* ScAgF4 (P4/mmm): DFT-r2SCAN conventional cell volume 75.80 Å³, number of formula units Z 1